When chalcopyrite InGaP2 (#122) is calculated with MACE-MPA-0 (machine-learned potential), the relative total energy (P-4m2 phase taken as zero) is -8.27 meV atom⁻¹.